Crystal & Symmetry & Method & λ × mean-squared phonon energy [meV²] & ω_log [meV] \\
\hline
YRuAsO & P4/nmm & DFT-PBEsol & 85 & 15.0 \\
HfPd5 & Cmmm & DFT-PBEsol & 30 & 15.7 \\
HfTiGaC & P3̄m1 & DFT-PBEsol & 232 & 21.3 \\
SrCuAl₂Si & I4mm & DFT-PBEsol & 154 & 22.4 \\
ZrCuSiAs & P4/nmm & DFT-PBEsol & 147 & 25.2 \\
YbMgGa4 & P-6m2 & DFT-PBEsol & 54 & 13.0 \\
delta-WC & - & DFT-PBEsol & 515 & 41.9 \\